Q: What does r²SCAN give for tetragonal Zr4MnNi [I422]?
A: The energy above hull (E_hull) is 52 meV per atom, the atomization energy per atom is 5.25 eV/atom, the N(E_F) is 1.20 per eV per atom, the Sommerfeld parameter γ from the bare DOS at E_F is 16.98 mJ/(mol K²) and the D_calc is 6.90 g/cc.

Task: estimate the r²SCAN result for tetragonal Sr2Ag4ZnSn3 [P-4m2].
Answer: energy above hull (E_hull) 49 meV per atom, atomization energy per atom 2.96 eV/atom, N(E_F) 0.44 per eV per atom, Sommerfeld parameter γ from the bare DOS at E_F 10.5 mJ/(mol K²), D_calc 6.96 g/cc and heat of formation with spin-orbit effects included -0.329 eV/atom

Q: What does r²SCAN give for orthorhombic La2Pt3Al5 [Ibam]?
A: The energy above hull (E_hull) is 13 meV per atom, the atomization energy per atom is 5.36 eV/atom, the N(E_F) is 0.50 per eV per atom, the Sommerfeld parameter γ from the bare DOS at E_F is 11.7 mJ/(mol K²), the D_calc is 8.44 g/cc and the heat of formation with spin-orbit effects included is -1.062 eV/atom.

Task: estimate the r²SCAN result for tetragonal NbNiIn [I4mm].
Answer: energy above hull (E_hull) 116 meV per atom, atomization energy per atom 4.61 eV/atom, N(E_F) 0.80 per eV per atom, Sommerfeld parameter γ from the bare DOS at E_F 5.64 mJ/(mol K²) and D_calc 9.08 g/cc

Task: estimate the r²SCAN result for monoclinic La8Co3Ag2 [P2/m].
Answer: energy above hull (E_hull) 94 meV per atom, atomization energy per atom 3.98 eV/atom, N(E_F) 0.86 per eV per atom, Sommerfeld parameter γ from the bare DOS at E_F 26.5 mJ/(mol K²) and D_calc 6.41 g/cc

Task: estimate the r²SCAN result for orthorhombic CsLiAmO3 [Cmcm].
Answer: energy above hull (E_hull) 0.0 meV per atom, atomization energy per atom 4.60 eV/atom, N(E_F) 0.30 per eV per atom, Sommerfeld parameter γ from the bare DOS at E_F 4.26 mJ/(mol K²), D_calc 6.96 g/cc and heat of formation with spin-orbit effects included -2.488 eV/atom

Task: estimate the r²SCAN result for monoclinic Y2Zr3Sn4 [P21/c].
Answer: energy above hull (E_hull) 0.0 meV per atom, atomization energy per atom 5.03 eV/atom, N(E_F) 0.65 per eV per atom, Sommerfeld parameter γ from the bare DOS at E_F 13.77 mJ/(mol K²), D_calc 6.91 g/cc and heat of formation with spin-orbit effects included -0.768 eV/atom

Q: What does r²SCAN give for hexagonal BaCo2Ga6Al3 [P6/mmm]?
A: The energy above hull (E_hull) is 24 meV per atom, the atomization energy per atom is 3.66 eV/atom, the N(E_F) is 0.12 per eV per atom, the Sommerfeld parameter γ from the bare DOS at E_F is 3.5 mJ/(mol K²) and the D_calc is 6.04 g/cc.